Crystal & Space group & Theory & Result \\
\hline
KLaGeSe$_{4}$ & P2$_{1}$, #4 & r2SCAN+rVV10 and r2SCAN & strongest Raman line 216 cm-1; strongest Raman line percent of area 47; strongest Raman line efficiency 2500 ×10⁻⁹ per cm per sr; total Raman efficiency 5300 ×10⁻⁹ per cm per sr; mean electronic permittivity 5.34 \\
Heusler Ni$_{2}$CuSn & - & DFT (r2SCAN) & strongest Raman line 161 cm-1 \\
Ag2AlSbTe4 & I-4 & r2SCAN+rVV10 and r2SCAN & strongest Raman line 115 cm-1; strongest Raman line percent of area 41; strongest Raman line efficiency 11000 ×10⁻⁹ per cm per sr; total Raman efficiency 26000 ×10⁻⁹ per cm per sr; mean electronic permittivity 10.93 \\
C$_{4}$H$_{6}$O$_{7}$Sr & P2$_{1}$, #4 & r2SCAN+rVV10 and r2SCAN & strongest Raman line 53 cm-1; strongest Raman line percent of area 15; strongest Raman line efficiency 50 ×10⁻⁹ per cm per sr; total Raman efficiency 340 ×10⁻⁹ per cm per sr; mean electronic permittivity 2.47 \\